{"compound": "InTiGa2", "space_group": "P4/mmm", "method": "HSE03", "unit cell volume (4 atoms) [Å³]": 70.05, "volume per atom [Å³]": 17.51}
{"compound": "RuCuZn intermetallic", "space_group": "P4/nmm, #129", "method": "hybrid DFT (HSE06)", "cell volume [Å³]": 78.63, "number of atoms in the cell": 6}
{"compound": "PbAl2SnO6", "space_group": "R32", "method": "DFT (PBEsol)", "volume of the conventional unit cell (hexagonal axes) [Å³]": 318.9, "number of atoms in the cell": 30, "volume per atom [Å³]": 10.63}
{"compound": "zinc gallium oxide Zn2Ga2O5", "space_group": "R3m, #160", "method": "r²SCAN+D3(BJ)", "unit cell volume (hexagonal axes, Z = 3) [Å³]": 291.5, "volume per atom [Å³]": 10.80}
{"compound": "tetragonal Mn2RhSn", "method": "DFT (r2SCAN)", "unit cell volume (Z = 2) [Å³]": 125.6}
{"compound": "GeSi3", "space_group": "P3m1, #156", "method": "PET-MAD-S 1.6 (machine-learned potential)", "volume of the conventional unit cell [Å³]": 83.09, "number of formula units Z": 1}
{"compound": "Pb3SnSe4", "space_group": "P4/mmm", "method": "MACE-MPA-0 (machine-learned potential)", "volume of the unit cell (8 atoms) [Å³]": 236.7}
{"compound": "K3Rh3Te5Se", "space_group": "Cm, #8", "method": "DFT (PBEsol)", "cell volume V [Å³]": 635.7, "number of atoms in the cell": 24}
{"compound": "magnesium copper nitride Mg3CuN", "space_group": "Pm-3m, #221", "method": "DFT (r2SCAN)", "unit cell volume [Å³]": 74.19, "number of atoms in the cell": 5, "volume per atom [Å³]": 14.84}
{"compound": "barium silver indium oxide Ba4AgInO", "space_group": "Cmcm, #63", "method": "DFT (r2SCAN)", "volume of the conventional unit cell (Z = 4) [Å³]": 1043}
{"compound": "ZnAl2 intermetallic", "space_group": "P-3m1, #164", "method": "MACE-MPA-0 (machine-learned potential)", "unit-cell volume (Z = 1) [Å³]": 48.57, "volume per atom [Å³]": 16.19}
{"compound": "KEuPSe4", "space_group": "P21/m, #11", "method": "DFT (PBE)", "volume of the unit cell [Å³]": 427.3, "number of formula units Z": 2}
{"compound": "α-cristobalite SiO2", "space_group": "P43212, #96", "method": "non-SCC DFTB (tight binding)", "cell volume V [Å³]": 162.2, "number of atoms in the cell": 12}
{"compound": "BiAuOBr2", "space_group": "Cmme, #67", "method": "r²SCAN+rVV10", "cell volume (20 atoms) [Å³]": 470.2}
{"compound": "BeAl2Te3Se", "space_group": "P1, #1", "method": "DFT (PBEsol)", "conventional cell volume [Å³]": 186.0, "number of formula units Z": 1}
{"compound": "sodium manganese aluminum telluride NaMn2AlTe4", "space_group": "I-42m, #121", "method": "r²SCAN+rVV10", "cell volume V [Å³]": 514.2, "number of atoms in the cell": 16, "volume per atom [Å³]": 32.14}